Simulation summary

ullmannite-type IrSbSe, F_Se defect; r2SCAN with HSE06 band edges (remark: further charges may be stable); unpaired electrons (charge +1) 0.00; unpaired electrons (charge 0) 1; unpaired electrons (charge -1) 0.00
AgAuCl4 (space group C2/c, No. 15), Cd_Ag defect; r2SCAN+rVV10 with HSE06 band edges (remark: further charges may be stable); unpaired electrons (charge +1) 0.00; unpaired electrons (charge 0) 1
Pb6B10O21 (space group P-1, No. 2), O_i defect; r2SCAN with HSE06 band edges (remark: further charges may be stable); unpaired electrons (charge +2) 0.00; unpaired electrons (charge 0) 0.00; unpaired electrons (charge -1) 1; unpaired electrons (charge -2) 0.00
Cd2SnSiP4 (space group I-4, No. 82), V_Cd defect, site 2c at 0 0.5 0.25; r2SCAN with HSE06 band edges; unpaired electrons (charge -1) 1; unpaired electrons (charge -2) 0.00
C-type Lu2O3, V_O defect; r2SCAN with HSE06 band edges; unpaired electrons (charge +2) 0.00; unpaired electrons (charge +1) 1; unpaired electrons (charge 0) 0.00; unpaired electrons (charge -1) 1
wurtzite ZnO (space group P63mc, No. 186), Na_Zn defect; r2SCAN with HSE06 band edges (remark: further charges may be stable); unpaired electrons (charge 0) 1; unpaired electrons (charge -1) 0.00
wurtzite AlN (space group P63mc, No. 186), Mo_i defect; r2SCAN with HSE06 band edges (remark: further charges may be stable); unpaired electrons (charge +4) 0.00; unpaired electrons (charge +3) 3; unpaired electrons (charge +2) 2; unpaired electrons (charge +1) 1; unpaired electrons (charge 0) 0.00
La3Mo4O16F (space group P-1, No. 2), O_F defect; r2SCAN with HSE06 band edges; unpaired electrons (charge +1) 0.00; unpaired electrons (charge 0) 1; unpaired electrons (charge -1) 0.00
ZrNBr (space group R-3m), N on Br's site; r2SCAN+rVV10 with HSE06 band edges; unpaired electrons (charge +2) 0.00; unpaired electrons (charge +1) 1; unpaired electrons (charge 0) 0.00; unpaired electrons (charge -2) 0.00
Mg2OSe (space group Pmmn), N on Se's site; r2SCAN with HSE06 band edges (remark: further charges may be stable); unpaired electrons (charge 0) 1; unpaired electrons (charge -1) 0.00
orthorhombic LaInO3 (space group Pnma, No. 62), Mg_In defect; r2SCAN with HSE06 band edges; unpaired electrons (charge +1) 0.00; unpaired electrons (charge 0) 1; unpaired electrons (charge -1) 0.00
Cd2OSe (space group I-42d), Ce on Cd's site; r2SCAN with HSE06 band edges (remark: further charges may be stable); unpaired electrons (charge +2) 0.00; unpaired electrons (charge +1) 1
BeSnP2 (space group I-42d), Be vacancy; r2SCAN with HSE06 band edges (remark: further charges may be stable); unpaired electrons (charge +2) 0.00; unpaired electrons (charge +1) 1; unpaired electrons (charge 0) 0.00; unpaired electrons (charge -2) 0.00
fischesserite Ag3AuSe2, As_Se defect; r2SCAN with HSE06 band edges; unpaired electrons (charge 0) 1; unpaired electrons (charge -1) 0.00
P2N6H10S (space group P21/c, No. 14), V_S defect; r2SCAN+rVV10 with HSE06 band edges; unpaired electrons (charge +2) 0.00; unpaired electrons (charge +1) 1; unpaired electrons (charge 0) 0.00; unpaired electrons (charge -1) 1
4H-ZnS (space group P63mc), Zn vacancy, site 2b at 1/3 2/3 0.25; r2SCAN with HSE06 band edges (remark: further charges may be stable); unpaired electrons (charge +2) 0.00; unpaired electrons (charge -1) 1; unpaired electrons (charge -2) 0.00
Sr5Mo2N7 (space group P-1), S on N's site, site 2i at 0.47 0.35 0.42; r2SCAN with HSE06 band edges (remark: further charges may be stable); unpaired electrons (charge +1) 0.00; unpaired electrons (charge 0) 1
Sc3Ga5O12 (space group Ia-3d, No. 230), Zr_Sc defect; r2SCAN with HSE06 band edges (remark: further charges may be stable); unpaired electrons (charge +1) 0.00; unpaired electrons (charge 0) 1
Ca2SiSe4 (space group Pnma), P on Si's site; r2SCAN+rVV10 with HSE06 band edges; unpaired electrons (charge +1) 0.00; unpaired electrons (charge 0) 1; unpaired electrons (charge -1) 0.00
SrTiN2 (space group P4/nmm, No. 129), Al_Ti defect; r2SCAN with HSE06 band edges (remark: further charges may be stable); unpaired electrons (charge 0) 1; unpaired electrons (charge -1) 0.00
MoO3 (space group Pna21, No. 33), O_i defect; r2SCAN with HSE06 band edges (remark: further charges may be stable); unpaired electrons (charge +4) 2; unpaired electrons (charge +3) 1; unpaired electrons (charge +1) 1; unpaired electrons (charge 0) 0.00; unpaired electrons (charge -2) 0.00
wadsleyite (Mg2SiO4), V_O defect, site 4e at 0 0.25 0.78; r2SCAN with HSE06 band edges (remark: further charges may be stable); unpaired electrons (charge +2) 0.00; unpaired electrons (charge +1) 1; unpaired electrons (charge 0) 0.00
Mg2B24C (space group P-4n2, No. 118), V_C defect; r2SCAN with HSE06 band edges (remark: further charges may be stable); unpaired electrons (charge +2) 0.00; unpaired electrons (charge -1) 1; unpaired electrons (charge -3) 1
La2Pd2O5 (space group P42/m, No. 84), La_i defect; r2SCAN with HSE06 band edges (remark: further charges may be stable); unpaired electrons (charge +3) 0.00; unpaired electrons (charge +2) 1; unpaired electrons (charge +1) 0.00
Ba3SrZn2W2O12 (space group R3m, No. 160), La_Sr defect; r2SCAN with HSE06 band edges (remark: further charges may be stable); unpaired electrons (charge +1) 0.00; unpaired electrons (charge 0) 1
Ba2SrSeO6 (space group Fm-3m, No. 225), Li_Sr defect; r2SCAN with HSE06 band edges; unpaired electrons (charge +1) 0.00; unpaired electrons (charge 0) 1; unpaired electrons (charge -1) 0.00
ordered Ba0.5Sr0.5O (space group R-3m, No. 166), K_Ba defect; r2SCAN with HSE06 band edges (remark: further charges may be stable); unpaired electrons (charge 0) 1; unpaired electrons (charge -1) 0.00
PrOBr (space group P4/nmm), F on O's site; r2SCAN+rVV10 with HSE06 band edges (remark: further charges may be stable); unpaired electrons (charge +1) 0.00; unpaired electrons (charge 0) 1
Sr5Al2Sb6 (space group Pnma, No. 62), V_Sb defect, site 4c at 0.5 0.25 0.91; r2SCAN+rVV10 with HSE06 band edges; unpaired electrons (charge +1) 0.00; unpaired electrons (charge 0) 1; unpaired electrons (charge -1) 0.00
Ag2GeTeS2 (space group Imm2, No. 44), F_Te defect; r2SCAN+rVV10 with HSE06 band edges; unpaired electrons (charge +1) 0.00; unpaired electrons (charge 0) 1; unpaired electrons (charge -1) 0.00
Cu2MgSiSe2S2 (space group Fmm2, No. 42), P_Si defect; r2SCAN with HSE06 band edges; unpaired electrons (charge +1) 0.00; unpaired electrons (charge 0) 1; unpaired electrons (charge -1) 0.00
BaWO4-II, Y_Ba defect, site 4e at 0.5 0.56 0.85; r2SCAN with HSE06 band edges (remark: further charges may be stable); unpaired electrons (charge +1) 0.00; unpaired electrons (charge 0) 1